DFT results

| crystal | space group | theory | result |
|---|---|---|---|
| Sc3Ir2In4 | P-6, #174 | DFT-r2SCAN | average Bader volume per Sc atom 11.7 Å³; average Bader volume per Ir atom 26.2 Å³; average Bader volume per In atom 23.2 Å³ |
| Pa8ZrS17 | C2/m, #12 | DFT-r2SCAN | average Bader volume per Pa atom 19.5 Å³; average Bader volume per Zr atom 12.4 Å³; average Bader volume per S atom 25.1 Å³ |
| Rh2InSi | Pmmn, #59 | DFT-r2SCAN | average Bader volume per Rh atom 18.8 Å³; average Bader volume per In atom 18.4 Å³; average Bader volume per Si atom 9.8 Å³ |
| LiHoO2 | P21/c, #14 | DFT-r2SCAN | average Bader volume per Li atom 3.4 Å³; average Bader volume per Ho atom 13.2 Å³; average Bader volume per O atom 17.1 Å³ |
| Nd2NiGa12 | P4/nbm, #125 | DFT-r2SCAN | average Bader volume per Nd atom 20.8 Å³; average Bader volume per Ni atom 14.4 Å³; average Bader volume per Ga atom 18.4 Å³ |
| Sr2Pt4AgSi3 | P-4m2, #115 | DFT-r2SCAN | average Bader volume per Sr atom 17.0 Å³; average Bader volume per Pt atom 24.6 Å³; average Bader volume per Ag atom 17.8 Å³; average Bader volume per Si atom 13.6 Å³ |
| ScTaCo2Sb2 | Pmn21, #31 | DFT-r2SCAN | average Bader volume per Sc atom 11.0 Å³; average Bader volume per Ta atom 15.5 Å³; average Bader volume per Co atom 15.4 Å³; average Bader volume per Sb atom 24.7 Å³ |
| Ba3W2O9 | R-3c, #167 | DFT-r2SCAN | average Bader volume per Ba atom 22.9 Å³; average Bader volume per W atom 8.8 Å³; average Bader volume per O atom 13.6 Å³ |
| K2LiAgF6 | Fm-3m, #225 | DFT-r2SCAN | average Bader volume per K atom 18.1 Å³; average Bader volume per Li atom 2.9 Å³; average Bader volume per Ag atom 11.9 Å³; average Bader volume per F atom 14.2 Å³ |
| Y4MnSn8 | Pmm2, #25 | DFT-r2SCAN | average Bader volume per Y atom 17.6 Å³; average Bader volume per Mn atom 16.8 Å³; average Bader volume per Sn atom 30.9 Å³ |
| La2Pd5Si3 | Cmc21, #36 | DFT-r2SCAN | average Bader volume per La atom 21.8 Å³; average Bader volume per Pd atom 20.4 Å³; average Bader volume per Si atom 15.1 Å³ |
| RhIrPdPt | R3m, #160 | DFT-r2SCAN | average Bader volume per Rh atom 13.3 Å³; average Bader volume per Ir atom 15.0 Å³; average Bader volume per Pd atom 14.1 Å³; average Bader volume per Pt atom 15.8 Å³ |
| CaAu2Br8 | I422 | r²SCAN+rVV10 | average Bader volume per Ca atom 14.3 Å³; average Bader volume per Au atom 21.4 Å³; average Bader volume per Br atom 32.6 Å³ |
| ScMn6Ge6 | P6/mmm, #191 | DFT-r2SCAN | average Bader volume per Sc atom 10.9 Å³; average Bader volume per Mn atom 11.6 Å³; average Bader volume per Ge atom 17.3 Å³ |
| NaLa2SbO6 | R-3 | DFT-r2SCAN | average Bader volume per Na atom 7.1 Å³; average Bader volume per La atom 19.0 Å³; average Bader volume per Sb atom 8.6 Å³; average Bader volume per O atom 14.0 Å³ |
| Y6Ni2Zn | Immm, #71 | DFT-r2SCAN | average Bader volume per Y atom 21.9 Å³; average Bader volume per Ni atom 27.1 Å³; average Bader volume per Zn atom 37.2 Å³ |